Simulation summary

Q: What does DFT (PBE) give for MgZn2-type CrBe2 (remark: doubtful)?
A: The volume of the unit cell is 106.1 Å³ and the number of atoms in the cell is 12.

Q: What does r²SCAN+rVV10 give for InAlSe3 (R3m)?
A: The conventional cell volume (hexagonal axes) is 381.1 Å³ and the number of atoms in the cell is 15.

Q: What does r²SCAN+rVV10 give for Sn2CsBr4Cl (I4/mcm, no. 140)?
A: The cell volume V is 1043 Å³, the number of atoms in the cell is 32 and the volume per atom is 32.60 Å³.

Task: estimate the DFT (PBEsol) result for NiPtCu12 (P-1).
Answer: unit-cell volume 161.7 Å³ and number of atoms in the cell 14

Task: estimate the r2SCAN meta-GGA result for the lanthanum zinc germanide La3Zn4Ge4 (Immm, no. 71).
Answer: volume of the unit cell (22 atoms) 469.5 Å³

Q: What does r²SCAN+U give for the lithium iron oxide Li3Fe5O8 (C2/m, no. 12)?
A: The unit cell volume (32 atoms) is 302.7 Å³.

Q: What does DFT (PBEsol) give for the zirconium aluminum germanide Zr5Al2Ge3 (R-3m, no. 166)?
A: The unit-cell volume (hexagonal axes) is 623.0 Å³ and the number of formula units Z is 3.

Q: What does r²SCAN+rVV10 give for intermetallic BaAlSn (P-6m2, no. 187)?
A: The unit cell volume is 192.5 Å³, the number of formula units Z is 2 and the volume per atom is 32.09 Å³.

Task: estimate the DFT (PBEsol) result for Sc4Se5S (Pm, no. 6).
Answer: unit cell volume 232.8 Å³, number of atoms in the cell 10 and volume per atom 23.28 Å³

Task: estimate the PET-OMat-S (machine-learned potential) result for intermetallic Cd3Pt2Au (P4/mmm, no. 123).
Answer: unit-cell volume (Z = 1) 109.1 Å³

Task: estimate the r²SCAN+rVV10 result for SnNa2TeO6 (P21/c, no. 14).
Answer: unit cell volume 226.0 Å³ and number of atoms in the cell 20

Task: estimate the MACE-MPA-0 (machine-learned potential) result for SnHfSrBaO6 (Pmmm, no. 47).
Answer: volume of the conventional unit cell (10 atoms) 143.7 Å³

Q: What does r2SCAN meta-GGA give for intermetallic Hf2Ni (I4/mcm, no. 140)?
A: The unit-cell volume is 212.6 Å³ and the number of formula units Z is 4.

Q: What does r²SCAN+rVV10 give for Gd2GeCl2 (P-3m1, no. 164)?
A: The unit cell volume (Z = 1) is 134.1 Å³.

Q: What does PBE+D3(BJ) give for W3NbS7Se (P3m1)?
A: The cell volume V is 215.7 Å³ and the number of formula units Z is 1.

Q: What does MACE-MPA-0 (machine-learned potential) give for intermetallic Ba2SrSc (F-43m, no. 216)?
A: The unit cell volume (Z = 4) is 754.8 Å³.

Q: What does r2SCAN meta-GGA give for Bi2Te3 (P21/m)?
A: The volume of the conventional unit cell is 377.4 Å³, the number of atoms in the cell is 10 and the volume per atom is 37.74 Å³.

Task: estimate the DFT (PBEsol) result for LiAgB2S4 (I-4).
Answer: cell volume (Z = 2) 241.8 Å³

Q: What does r2SCAN meta-GGA give for intermetallic CoPtZnAl (F-43m, no. 216)?
A: The unit-cell volume is 210.4 Å³, the number of formula units Z is 4 and the volume per atom is 13.15 Å³.

Q: What does MACE-MPA-0 (machine-learned potential) give for the titanium tantalum oxide TiTaO4 (P-4m2, no. 115)?
A: The unit-cell volume (6 atoms) is 63.23 Å³.

Task: estimate the r²SCAN+rVV10 result for TiWN4H2 (Pm).
Answer: cell volume V 79.44 Å³ and number of atoms in the cell 8

Task: estimate the vdW-DF-C09 result for ZrO2 (C2/m).
Answer: conventional cell volume 265.9 Å³ and number of atoms in the cell 18

Q: What does r²SCAN+rVV10 give for the sodium magnesium antimonide NaMgSb (P4/nmm, no. 129)?
A: The unit cell volume (Z = 2) is 162.4 Å³ and the volume per atom is 27.06 Å³.

Task: estimate the r²SCAN+D3(BJ)-ATM result for ThCa2Te2S2 (Cmmm, no. 65).
Answer: unit cell volume 431.1 Å³, number of atoms in the cell 14 and volume per atom 30.79 Å³